Simulation summary

Crystal; Space group; Functional; Result
Eu2Tl2In; Pbam; PBE+U; "volume of the conventional unit cell (10 atoms) 334.3 Å³; volume per atom 33.43 Å³"
Re3Al; No. 225; PET-MAD-S 1.6 (machine-learned potential); "volume of the conventional unit cell 230.9 Å³; number of formula units Z 4"